Calculated properties

Crystal; Symmetry; Functional; Result
NbMnCoAl intermetallic; F-43m; r2SCAN shifted to the HSE06 gap; "direct optical absorption coefficient α at λ = 589 nm 56 per μm; theoretical maximum power conversion efficiency of a 0.5 μm thick solar cell from direct absorption 32.3 %"
C2H12N6O6S2Zn; Fdd2; r2SCAN+rVV10; "distance between the nearest nitrogen and hydrogen atoms 1.01 Å; distance between the nearest carbon and nitrogen atoms 1.33 Å; distance between the nearest oxygen and sulfur atoms 1.50 Å; distance between the nearest zinc and oxygen atoms 1.95 Å"
Sc2AsS; R-3m; r2SCAN+rVV10; "density 4.31 g/cm³; signed distance to the hull of all other phases (positive above) 6 meV/atom; cohesive energy per atom 5.54 eV atom⁻¹; N(EF) 0.37 per eV per atom"
CuAl intermetallic; P4/mmm; BEEF-vdW; lowest q = 0 optical phonon frequency ν_opt (minus sign if imaginary) 222.4 1/cm